Calculated properties

Within DFT (r2SCAN), Sc$_{2}$MnIr$_{5}$B$_{2}$ (space group No. 127) is found to have a net magnetic moment of 0.0 μB/atom. When Sc2MnIr5B2 (P4/mbm) is measured, the saturation moment per atom is 0.12 μB (approximate).
Within DFT (r2SCAN), NaFeF$_{4}$ (space group No. 43) is found to have a net magnetic moment of 0.0 μB/atom.
Within DFT (r2SCAN), Zn2NBr (space group I-42d) is found to have a volume of 18 Å³/atom.
SrSbTe2 (space group P4/mmm) was studied in r²SCAN+rVV10, where its least plasma energy over polarisations equals 6.48 eV.
Within r²SCAN+rVV10, BaBi$_{3}$ (space group No. 221) is found to have a formation energy of -0.6 eV/atom.
SrPbSeS (space group No. 160) was studied in hybrid DFT (HSE06), where its calculated least direct gap equals 2.27 eV and its calculated band gap with spin-orbit coupling equals 1.83 eV.
Within r²SCAN+rVV10, ZrBeSi (space group P63/mmc) is found to have a formation energy of -0.8 eV/atom.
Within DFT (r2SCAN), PtGe$_{4}$S$_{4}$ (space group No. 82) is found to have a volume of 24 Å³/atom.
Within r²SCAN+U, Fe$_{7}$TiO$_{12}$ (space group No. 12) is found to have a density of 4.85 g/cm³ and an energy above competing phases of 37 meV/atom.
Within DFT (LDA), TiPdGe (space group No. 216) is found to have a hole mass (harmonic mean over directions) of 0.835 m_e, a shear modulus (Hill average) of 58.39 GPa, a Young's modulus (Hill average) of 156.4 GPa, an elastic constant C11 of 209.4 GPa and an elastic constant C12 of 138.6 GPa.
Within DFT (r2SCAN), MnInGaO$_{4}$ (space group No. 160) is found to have a largest atomic moment of 3.93 μB, a magnetisation of 0.00 T and a lead of parallel spins over the best other order of -133 meV per magnetic atom.
CaCu$_{2}$SnP$_{2}$ (space group No. 164) was studied in DFT (r2SCAN), where its formation energy equals -0.4 eV/atom.